Simulation summary

| compound | space group | functional | result |
|---|---|---|---|
| hawleyite (cadmium sulfide) | - | PBE+D3(BJ) | cell volume (8 atoms) 201.3 Å³; volume per atom 25.17 Å³ |
| intermetallic TaNbW6 | P4/mmm | r2SCAN | cell volume 130.4 Å³; number of formula units Z 1; volume per atom 16.30 Å³ |